BaSb2 (P21/m) by DFT (r2SCAN) => cell volume 217.4 Å³, number of atoms in the cell 6, volume per atom 36.23 Å³
ordered CdSe0.25S0.75 (P-43m) by DFT (r2SCAN) => cell volume (8 atoms) 210.7 Å³
lanthanum orthotantalate (P2/c) by SevenNet-0 (machine-learned potential) => cell volume (Z = 2) 169.1 Å³
B4P3N (Imm2) by r²SCAN+rVV10 => cell volume (16 atoms) 234.8 Å³
CsO3Cl (R3m) by MACE-MPA-0+D3(BJ) (machine-learned potential) => cell volume (hexagonal axes) 306.6 Å³, number of formula units Z 3
211 MAX phase vanadium aluminium carbide by DFT (PBEsol) => cell volume 93.65 Å³, number of formula units Z 2, volume per atom 11.71 Å³
Au6AlSi (C2/c) by DFT (r2SCAN) => cell volume 1161 Å³, number of atoms in the cell 64
Al3In2N5 (Pna2_1) by DFT (r2SCAN) => cell volume 488.4 Å³, number of formula units Z 4
Y2Ga2Ge2N (I4/mmm) by DFT (PBEsol) => cell volume (14 atoms) 257.1 Å³
Au3Ag3Pd2Hf4 (I4mm) by DFT (r2SCAN) => cell volume (24 atoms) 428.6 Å³
MoTe3SeI (P-1) by rev-vdW-DF2 => cell volume 382.9 Å³, number of atoms in the cell 12
CoFe2B2 (Cmmm) by DFT (r2SCAN) => cell volume (Z = 2) 88.90 Å³
Zr2Te (Pnma) by DFT (r2SCAN) => cell volume (36 atoms) 829.4 Å³
KCu2Se2 (I4/mmm) by r²SCAN+rVV10 => cell volume 208.9 Å³, number of formula units Z 2
TiCu4O4 (Immm) by hybrid DFT (HSE06) => cell volume 219.4 Å³, number of formula units Z 2
TaNbSb (P4/nmm) by DFT (r2SCAN) => cell volume (Z = 2) 120.1 Å³, volume per atom 20.01 Å³
layered perovskite VSr2O4 by DFT (PBEsol) => cell volume (Z = 2) 180.3 Å³, volume per atom 12.88 Å³
Al4WCrTi4 (P4/m) by DFT (PBEsol) => cell volume (Z = 1) 159.0 Å³
Ni2YP2 (Fddd) by DFT (PBEsol) => cell volume (40 atoms) 582.1 Å³, volume per atom 14.55 Å³
rock-salt zirconium(IV) carbide (Fm-3m) by r²SCAN-L => cell volume (Z = 4) 104.6 Å³, volume per atom 13.07 Å³
Mo3CrNb2 (R-3m) by SevenNet-0 (machine-learned potential) => cell volume (hexagonal axes) 294.6 Å³, number of atoms in the cell 18
ordered CdS0.25Te0.75 (I-42m) by DFT (PBEsol) => cell volume (16 atoms) 504.5 Å³
elpasolite Cs2NaYF6 (Fm-3m) by DFT (r2SCAN) => cell volume 735.2 Å³, number of atoms in the cell 40
Ga4InAs4Sb (Imm2) by DFT (PBEsol) => cell volume 497.5 Å³, number of atoms in the cell 20, volume per atom 24.88 Å³
AsPN2F4 (Cm) by HSE06+D3 => cell volume (Z = 2) 235.7 Å³
EuSc2O4I (P4/mmm) by DFT (r2SCAN) => cell volume 132.3 Å³, number of atoms in the cell 8
Ca2AsBr (R-3m) by r²SCAN+rVV10 => cell volume (hexagonal axes, 12 atoms) 333.7 Å³
caesium fluoride (F-43m) by DFT (r2SCAN) => cell volume (8 atoms) 284.0 Å³
FeZnRb4Cs2O5 (Cm) by r²SCAN+U => cell volume (26 atoms) 601.1 Å³, volume per atom 23.12 Å³
RhKF6 (R-3) by DFT (PBEsol) => cell volume (hexagonal axes) 347.9 Å³, number of formula units Z 3
Al3TiLa2 (R-3m) by DFT (r2SCAN) => cell volume (hexagonal axes) 414.7 Å³, number of atoms in the cell 18
BaLiSi2BO7 (C2) by DFT (r2SCAN) => cell volume 273.8 Å³, number of atoms in the cell 24, volume per atom 11.41 Å³